formula & symmetry & theory & result \\
\hline
CsKTe & Pbca & r²SCAN & unit cell volume 1088 Å³; number of formula units Z 8; volume per atom 45.32 Å³ \\
TbCo4Ni3O12 & Im-3 & PBE+U & volume of the unit cell 384.0 Å³; number of formula units Z 2 \\
Y2CuPO2 & P63/mmc & r²SCAN & volume of the conventional unit cell (12 atoms) 183.8 Å³ \\
Ra2Ba3SrSe6 & Cm & HSE06 & unit cell volume 878.6 Å³; number of formula units Z 2 \\
SrMnZrN3 & P21/m & PBEsol & volume of the unit cell (Z = 2) 172.4 Å³ \\
Li3TmCuO4 & P-1 & PBEsol & unit cell volume 91.98 Å³; number of formula units Z 1 \\
RuBi4I2 & I4/m & rev-vdW-DF2 & volume of the unit cell 962.1 Å³; number of formula units Z 4 \\
FePtCo14 & Amm2 & r²SCAN & unit cell volume 357.0 Å³; number of atoms in the cell 32 \\
C10H14N2NiO6 & P21 & r2SCAN+rVV10 & unit-cell volume (Z = 2) 635.6 Å³ \\
Sr3MgNb2O9 & P-3m1 & r2SCAN+rVV10 & conventional cell volume 191.0 Å³; number of atoms in the cell 15 \\
KMnAuS2 & Cmme & r2SCAN+rVV10 & unit-cell volume (20 atoms) 456.2 Å³ \\
HgSnS & Cmcm & r2SCAN+rVV10 & cell volume (12 atoms) 317.4 Å³ \\
Fe3SSe2 & P3m1 & SevenNet-l3i5 (machine-learned potential) & unit cell volume (Z = 2) 208.6 Å³ \\
Ti3Te7 & Pmmn & r2SCAN+D4 & unit cell volume (20 atoms) 571.4 Å³ \\
α-MoSi2 & I4/mmm & PBEsol & cell volume 79.88 Å³; number of atoms in the cell 6; volume per atom 13.31 Å³ \\
SnTaNF4 & P4 & r²SCAN & cell volume 113.1 Å³; number of formula units Z 1 \\
In3AlSe6 & R3 & PBEsol & unit cell volume (hexagonal axes, 30 atoms) 722.1 Å³; volume per atom 24.07 Å³ \\
Ti2VO5 & Cmcm & PBE+U & volume of the unit cell (Z = 4) 382.7 Å³ \\
VTa2MoSi8 & P4/mmm & PBE & unit-cell volume 167.9 Å³; number of formula units Z 1; volume per atom 13.99 Å³ \\
AuI & P63mc & LDA & unit cell volume 127.4 Å³; number of formula units Z 2 \\
Si3Ge2Sn & I-4m2 & HSE06 & volume of the unit cell 277.3 Å³; number of atoms in the cell 12 \\
Ca2MgNi4Al3 & P-4m2 & r²SCAN & cell volume V (Z = 1) 172.0 Å³ \\
SrPbSSe & P4/mmm & WC & unit-cell volume (4 atoms) 110.6 Å³; volume per atom 27.65 Å³ \\
Ba2PI & R-3m & HSE06 & volume of the unit cell (hexagonal axes, 12 atoms) 488.6 Å³ \\
UWO5 & P2221 & r²SCAN & unit cell volume (Z = 2) 198.1 Å³; volume per atom 14.15 Å³ \\
HgU2I6 & P-31m & r2SCAN+rVV10 & volume of the conventional unit cell 428.7 Å³; number of atoms in the cell 9 \\
double perovskite Ba2MgWO6 & - & r²SCAN & volume of the unit cell (Z = 4) 533.2 Å³; volume per atom 13.33 Å³ \\
CaLaZn4 & F-43m & r²SCAN & conventional cell volume 487.9 Å³; number of atoms in the cell 24; volume per atom 20.33 Å³ \\
Hf4TiSnS12 & P-1 & r2SCAN+D3(BJ) & unit cell volume (18 atoms) 394.3 Å³; volume per atom 21.91 Å³ \\
fcc Pt & - & PBEsol & unit cell volume 60.15 Å³; number of atoms in the cell 4; volume per atom 15.04 Å³ \\
Zr3NbN & Pm-3m & revTPSS & unit cell volume (Z = 1) 89.91 Å³ \\
TiMoN & P4/nmm & r²SCAN & volume of the conventional unit cell (6 atoms) 71.08 Å³; volume per atom 11.85 Å³ \\